{"formula": "Cu4FeAl3O8", "sg": "P2/m", "xc": "r2SCAN+U", "volume of the conventional unit cell [Å³]": 165.0, "number of atoms in the cell": 16}
{"formula": "OsLiF6", "sg": "R-3", "xc": "GGA-PBEsol", "volume of the conventional unit cell (hexagonal axes, 24 atoms) [Å³]": 324.8, "volume per atom [Å³]": 13.53}
{"formula": "MnCrVO6", "sg": "P42nm", "xc": "r2SCAN+U", "volume of the conventional unit cell (18 atoms) [Å³]": 172.4}
{"formula": "Zn2GeSiAs4", "sg": "P1", "xc": "PET-OMat-S (machine-learned potential)", "volume of the conventional unit cell [Å³]": 369.0, "number of formula units Z": 2}
{"formula": "NiCo", "sg": "P-6m2", "xc": "r²SCAN", "volume of the conventional unit cell [Å³]": 63.60, "number of formula units Z": 3}
{"formula": "Ga2Cd3Sr", "sg": "P6/mmm", "xc": "DFT-LDA", "volume of the conventional unit cell (6 atoms) [Å³]": 131.2, "volume per atom [Å³]": 21.87}
{"formula": "HfZrZnN", "sg": "C2/m", "xc": "HSE12s", "volume of the conventional unit cell (16 atoms) [Å³]": 254.0, "volume per atom [Å³]": 15.88}
{"formula": "RbMgRhCl6", "sg": "P312", "xc": "GGA-PBEsol", "volume of the conventional unit cell [Å³]": 248.6, "number of atoms in the cell": 9, "volume per atom [Å³]": 27.62}
{"formula": "InCu", "sg": "P2_13", "xc": "r²SCAN", "volume of the conventional unit cell [Å³]": 137.8, "number of formula units Z": 4}
{"formula": "ZnMgC2N4", "sg": "R-3m", "xc": "GGA-PBEsol", "volume of the conventional unit cell (hexagonal axes) [Å³]": 256.1, "number of atoms in the cell": 24}
{"formula": "Al6N2P3As", "sg": "Cm", "xc": "PET-OMat-S+D3(BJ) (machine-learned potential)", "volume of the conventional unit cell [Å³]": 398.6, "number of atoms in the cell": 24}
{"formula": "Mo3Ta4", "sg": "I4/mmm", "xc": "r2SCAN-L", "volume of the conventional unit cell [Å³]": 238.2, "number of formula units Z": 2}
{"formula": "GaInNAs", "sg": "P3m1", "xc": "PET-MAD-S 1.6 (machine-learned potential)", "volume of the conventional unit cell [Å³]": 75.84, "number of formula units Z": 1}
{"formula": "Cd2Gd", "sg": "P6/mmm", "xc": "r²SCAN", "volume of the conventional unit cell [Å³]": 73.70, "number of formula units Z": 1, "volume per atom [Å³]": 24.57}
{"formula": "V2ZnSr6O12", "sg": "C2/m", "xc": "PBE+U", "volume of the conventional unit cell (42 atoms) [Å³]": 582.5}
{"formula": "InB3As4", "sg": "P-43m", "xc": "CHGNet 0.3.0 (machine-learned potential)", "volume of the conventional unit cell [Å³]": 138.2, "number of atoms in the cell": 8}
{"formula": "stannite Cu2HgSiTe4", "sg": "I-42m", "xc": "MACE-MPA-0 (machine-learned potential)", "volume of the conventional unit cell [Å³]": 465.9, "number of formula units Z": 2}
{"formula": "W2GeSi3", "sg": "Imma", "xc": "GGA-PBE", "volume of the conventional unit cell [Å³]": 338.8, "number of atoms in the cell": 24}
{"formula": "ZnIrLa", "sg": "Imma", "xc": "r2SCAN+SOC", "remark": "doubtful: it relaxed to a cell whose proportions differ from the given one's by over 8%", "volume of the conventional unit cell (12 atoms) [Å³]": 231.8, "volume per atom [Å³]": 19.32}
{"formula": "Zn2SbI", "sg": "I-42d", "xc": "r²SCAN", "volume of the conventional unit cell (Z = 4) [Å³]": 496.5}
{"formula": "SnNi6Se2", "sg": "I4mm", "xc": "r²SCAN", "volume of the conventional unit cell (18 atoms) [Å³]": 249.7, "volume per atom [Å³]": 13.87}
{"formula": "SnPb2S3", "sg": "P-3m1", "xc": "PET-OMat-S (machine-learned potential)", "volume of the conventional unit cell (Z = 1) [Å³]": 158.0, "volume per atom [Å³]": 26.34}
{"formula": "Au3InO2", "sg": "Pmma", "xc": "MACE-MPA-0 (machine-learned potential)", "remark": "doubtful: it relaxed to a cell whose proportions differ from the given one's by over 8%", "volume of the conventional unit cell [Å³]": 229.1, "number of formula units Z": 2, "volume per atom [Å³]": 19.09}
{"formula": "CoSrSeO2", "sg": "P4/mmm", "xc": "PET-OMat-S (machine-learned potential)", "volume of the conventional unit cell (5 atoms) [Å³]": 81.70}
{"formula": "AgCuScY", "sg": "F-43m", "xc": "vdW-DF3-opt1", "volume of the conventional unit cell [Å³]": 317.8, "number of atoms in the cell": 16, "volume per atom [Å³]": 19.86}
{"formula": "Cs2SiGeH6", "sg": "Pm", "xc": "PBEsol+D3", "volume of the conventional unit cell (10 atoms) [Å³]": 195.8, "volume per atom [Å³]": 19.58}
{"formula": "Hg8Cd7TiO16", "sg": "C2/m", "xc": "HSE", "volume of the conventional unit cell [Å³]": 1030, "number of formula units Z": 2}
{"formula": "Y4BiSeS2", "sg": "P2/m", "xc": "r²SCAN", "volume of the conventional unit cell (8 atoms) [Å³]": 194.4}
{"formula": "InMn2AsTe", "sg": "I4mm", "xc": "r2SCAN+rVV10", "volume of the conventional unit cell (Z = 2) [Å³]": 251.8, "volume per atom [Å³]": 25.18}
{"formula": "β-BeO", "xc": "DFT-LDA", "volume of the conventional unit cell [Å³]": 55.67, "number of atoms in the cell": 8}
{"formula": "ZrTe5", "sg": "Cmcm", "xc": "SCAN+rVV10", "volume of the conventional unit cell [Å³]": 807.2, "number of atoms in the cell": 24}
{"formula": "Cu2Ta4O11", "sg": "C2/c", "xc": "HSE", "volume of the conventional unit cell [Å³]": 832.3, "number of atoms in the cell": 68}